CrBe7Sn8Sb16 (I-4) was studied in HSEsol, where its unit cell volume equals 1773 Å³, its number of formula units Z equals 2 and its volume per atom equals 27.71 Å³.
Within DFT-PBEsol, FeCS₃ (R3̄c, No. 167) is found to have a volume of the conventional unit cell (hexagonal axes, 30 atoms) of 388.7 Å³.
Ba3NiO4 (Immm) was studied in r2SCAN+U+rVV10, where its cell volume equals 277.1 Å³, its number of formula units Z equals 2 and its volume per atom equals 17.32 Å³.
Na₂Bi₂O₂SSe (Cm, No. 8) was studied in SevenNet-0 (machine-learned potential), where its unit cell volume equals 949.9 Å³ and its number of formula units Z equals 6.
Zn₂Ti₃O₈ (P4₃32, No. 212) was studied in DFT-HSE06, where its unit cell volume (Z = 4) equals 590.2 Å³.
Within MS0, NaSrSnBiO₆ (F4̄3m, No. 216) is found to have a volume of the conventional unit cell (40 atoms) of 554.8 Å³.
TaNbN₂ (P3̄m1, No. 164) was studied in DFT-PBEsol, where its conventional cell volume equals 127.4 Å³ and its number of formula units Z equals 3.
Within DFT-r2SCAN, Rb₂BeSiO₄ (P6₃mc, No. 186) is found to have a volume of the unit cell of 225.9 Å³, a number of atoms in the cell of 16 and a volume per atom of 14.12 Å³.
HfZrTaN₃ (P3m1, No. 156) was studied in PBE+D3(BJ)-ATM+SOC, where its cell volume V (12 atoms) equals 135.9 Å³.
Within DFT-r2SCAN, Y₉C (R3̄m, No. 166) is found to have a unit cell volume (hexagonal axes, 60 atoms) of 1841 Å³.
Within DFT-r2SCAN, Ti3ON3 (I-43m) is found to have a cell volume of 596.4 Å³ and a number of atoms in the cell of 56.
CdSbI (P2₁/m, No. 11) was studied in SevenNet-l3i5+D3(BJ) (machine-learned potential) (remark: doubtful: it relaxed to a cell whose proportions differ from the given one's by over 8%), where its unit cell volume equals 213.6 Å³ and its number of atoms in the cell equals 6.
Ca₈Sb₅P (I4̄, No. 82) was studied in r2SCAN+rVV10, where its volume of the unit cell (28 atoms) equals 806.7 Å³.
Mg2LaTaSe6 (R-3) was studied in PET-OMat-S (machine-learned potential), where its unit-cell volume (hexagonal axes) equals 792.2 Å³ and its number of atoms in the cell equals 30.
Within DFT-PBE, α-CsPbCl₃ is found to have a volume of the unit cell (5 atoms) of 186.8 Å³.
Within PET-OMAD-S (machine-learned potential), Rb₄I₃F (Pm3̄m, No. 221) is found to have a volume of the unit cell of 353.9 Å³ and a number of formula units Z of 1.
Within DFT-r2SCAN, YPt₂Sn (Fm3̄m, No. 225) is found to have a unit cell volume (Z = 4) of 311.5 Å³.
SrPtTeO₆ (P312, No. 149) was studied in N12, where its unit cell volume (9 atoms) equals 126.6 Å³.
Within DFT-HSE06, SrLi₂SiTe₄ (I4̄2m, No. 121) is found to have a volume of the unit cell (Z = 2) of 480.1 Å³.
Ba₂N₂I (C2/c, No. 15) was studied in r2SCAN+rVV10, where its unit-cell volume (20 atoms) equals 534.6 Å³.
Within r2SCAN+rVV10, C₁₅H₁₀Cl₂O (P1̄, No. 2) is found to have a cell volume of 589.1 Å³, a number of formula units Z of 2 and a volume per atom of 10.52 Å³.
Within DFT-PBEsol, Sb2OS2 (Cmc21) is found to have a unit cell volume (20 atoms) of 414.1 Å³.
Nb₅VRhNi (Pmm2, No. 25) was studied in DFT-HSE06, where its volume of the conventional unit cell equals 127.0 Å³, its number of formula units Z equals 1 and its volume per atom equals 15.88 Å³.
HfAg (P21/m) was studied in HSE12s, where its unit-cell volume (Z = 2) equals 80.93 Å³.